Simulation summary

Ti$_{2}$VO$_{4}$ (Fdd2); r2SCAN+U; mean phonon frequency ⟨ω⟩ for Ti atoms: 270 cm^-1; mean phonon frequency ⟨ω⟩ for V atoms: 277 cm^-1; mean phonon frequency ⟨ω⟩ for O atoms: 435 cm^-1
HfP$_{2}$Se$_{6}$ (R3); r2SCAN+rVV10; mean phonon frequency ⟨ω⟩ for Hf atoms: 115 cm^-1; mean phonon frequency ⟨ω⟩ for P atoms: 379 cm^-1; mean phonon frequency ⟨ω⟩ for Se atoms: 140 cm^-1
Ag$_{4}$SnP$_{10}$ (R3m); r2SCAN; mean phonon frequency ⟨ω⟩ for Ag atoms: 94 cm^-1; mean phonon frequency ⟨ω⟩ for Sn atoms: 108 cm^-1; mean phonon frequency ⟨ω⟩ for P atoms: 311 cm^-1
BaLa$_{2}$ZnO$_{5}$ (I4/mcm); r2SCAN; mean phonon frequency ⟨ω⟩ for Ba atoms: 94 cm^-1; mean phonon frequency ⟨ω⟩ for La atoms: 139 cm^-1; mean phonon frequency ⟨ω⟩ for Zn atoms: 201 cm^-1; mean phonon frequency ⟨ω⟩ for O atoms: 326 cm^-1
hexagonal Laves phase ZrAl$_{2}$; r2SCAN; mean phonon frequency ⟨ω⟩ for Zr atoms: 167 cm^-1; mean phonon frequency ⟨ω⟩ for Al atoms: 281 cm^-1
Ca2ScAlS5 (Cmc2_1); r2SCAN; mean phonon frequency ⟨ω⟩ for Ca atoms: 154 cm^-1; mean phonon frequency ⟨ω⟩ for Sc atoms: 216 cm^-1; mean phonon frequency ⟨ω⟩ for Al atoms: 332 cm^-1; mean phonon frequency ⟨ω⟩ for S atoms: 235 cm^-1
BaPdGe$_{3}$ (I4mm); r2SCAN; mean phonon frequency ⟨ω⟩ for Ba atoms: 96 cm^-1; mean phonon frequency ⟨ω⟩ for Pd atoms: 125 cm^-1; mean phonon frequency ⟨ω⟩ for Ge atoms: 135 cm^-1
LaMg$_{3}$Sb$_{3}$ (R-3); r2SCAN+rVV10; mean phonon frequency ⟨ω⟩ for La atoms: 96 cm^-1; mean phonon frequency ⟨ω⟩ for Mg atoms: 213 cm^-1; mean phonon frequency ⟨ω⟩ for Sb atoms: 106 cm^-1
RbNiBr$_{3}$ (P6$_{3}$/mmc); r2SCAN+U+rVV10; mean phonon frequency ⟨ω⟩ for Rb atoms: 54 cm^-1; mean phonon frequency ⟨ω⟩ for Ni atoms: 159 cm^-1; mean phonon frequency ⟨ω⟩ for Br atoms: 105 cm^-1
Na6MnS4 (P63mc); r2SCAN; mean phonon frequency ⟨ω⟩ for Na atoms: 157 cm^-1; mean phonon frequency ⟨ω⟩ for Mn atoms: 176 cm^-1; mean phonon frequency ⟨ω⟩ for S atoms: 194 cm^-1
Ba$_{2}$HfMoO$_{6}$ (I4/mmm); r2SCAN+U; mean phonon frequency ⟨ω⟩ for Ba atoms: 106 cm^-1; mean phonon frequency ⟨ω⟩ for Hf atoms: 166 cm^-1; mean phonon frequency ⟨ω⟩ for Mo atoms: 251 cm^-1; mean phonon frequency ⟨ω⟩ for O atoms: 386 cm^-1
Ti$_{3}$GaC$_{2}$ (P6$_{3}$/mmc); r2SCAN; mean phonon frequency ⟨ω⟩ for Ti atoms: 298 cm^-1; mean phonon frequency ⟨ω⟩ for Ga atoms: 129 cm^-1; mean phonon frequency ⟨ω⟩ for C atoms: 602 cm^-1